First-principles data

We ran r2SCAN with HSE06 band edges on Zn3Pt on amorphous SiO2 (remark: a learned potential made the glass; doubtful) and found that its p-type Schottky barrier height is 5.309 eV. We ran HSE03 on the (010) surface of Se3Tl2Zr (space group P2_1/m) (8.0 Å thin film) and found that its surface electron affinity χ is 3.32 eV.